When L21 Fe₂MnSi is calculated with r²SCAN0, the unit cell volume is 212.3 Å³ and the number of formula units Z is 4. We ran PET-OMAD-S (machine-learned potential) on IPZn₂ (space group P3m1) and found that its conventional cell volume is 100.2 Å³ and its number of atoms in the cell is 4. We ran MACE-MPA-0 (machine-learned potential) on MnTa₂ (space group I4/mmm) and found that its cell volume is 93.69 Å³, its number of formula units Z is 2 and its volume per atom is 15.62 Å³. When Ag₂InO₄ (space group I4₁/a) is calculated with hybrid DFT (HSE06), the unit-cell volume is 336.5 Å³ and the number of formula units Z is 4. We ran DFT (r2SCAN) on Zn8SeTe7 (space group P3m1) and found that its cell volume V (16 atoms) is 445.6 Å³. When CsK2P (space group Fm-3m) is calculated with DFT (r2SCAN), the conventional cell volume is 535.6 Å³, the number of atoms in the cell is 16 and the volume per atom is 33.48 Å³. We ran DFT-PBEsol on CoPt₅ (space group C2/m) and found that its unit cell volume is 172.6 Å³ and its number of formula units Z is 2. We ran r²SCAN+rVV10 on SnHf4O9 (space group C2) and found that its volume of the conventional unit cell is 440.5 Å³ and its number of atoms in the cell is 28. We ran DFT (r2SCAN) on CoRu₂Sc₃ (space group P4/mmm) and found that its unit-cell volume (Z = 1) is 96.36 Å³. When chalcopyrite CuInS2 (space group I-42d) is calculated with DFT-PBEsol, the unit cell volume is 332.4 Å³ and the number of formula units Z is 4. We ran DFT (LDA) on H-phase CSTi₂ and found that its volume of the unit cell is 94.79 Å³ and its number of formula units Z is 2. When AuO₃Se (space group P1̄) is calculated with rVV10, the cell volume V is 169.9 Å³, the number of formula units Z is 2 and the volume per atom is 16.99 Å³.